Calculated properties

| Compound | Space group | Theory | FM stabilisation energy in the random-phase approximation (RPA) [meV per magnetic atom] |
|---|---|---|---|
| Mn2FeTaO6 | R3 | the RPA on the spins' coupling (on r²SCAN+U's orbitals) | -59 |